Calculated properties

formula; symmetry; functional; density [g/cm³]
monoclinic CoFe3Sc2O9; Cm, no. 8; r2SCAN+U; 4.63